Simulation summary

Q: What does r²SCAN give for Cu1 La2 Pd1 in Amm2, No. 38?
A: The absorption cross section per unit volume of a small sphere in water from 400 to 700 nm is 22 μm²/μm³ and the absorption cross section per unit volume of a small sphere in water from 700 to 1350 nm is 6.8 μm²/μm³.

Task: estimate the r²SCAN result for Ge1 Mg2 Rh4 Ti1 in P4/mmm, No. 123.
Answer: absorption cross section per unit volume of a small sphere in water from 400 to 700 nm 11 μm²/μm³ and absorption cross section per unit volume of a small sphere in water from 700 to 1350 nm 5.0 μm²/μm³

Task: estimate the r²SCAN result for In3SeS3 in I-43m.
Answer: absorption cross section per unit volume of a small sphere in water from 400 to 700 nm 3.0 μm²/μm³ and absorption cross section per unit volume of a small sphere in water from 700 to 1350 nm 15 μm²/μm³

Q: What does r²SCAN give for Ga2 Sc3 in I4/mcm, No. 140?
A: The absorption cross section per unit volume of a small sphere in water from 400 to 700 nm is 18 μm²/μm³ and the absorption cross section per unit volume of a small sphere in water from 700 to 1350 nm is 4.6 μm²/μm³.